Calculated properties

Ga₃AlPN₃ (space group Pm), uniaxially strained by +0.8% along [100] / r2SCAN / longest distance from P to its first shell of neighbours: 2.282 Å / mean transverse strain: -0.158 %
Sc6As2PSe3 (space group C2/m), +2.4% uniaxial strain along [100] / r2SCAN / longest distance from P to its first shell of neighbours: 2.707 Å / mean transverse strain: -0.524 %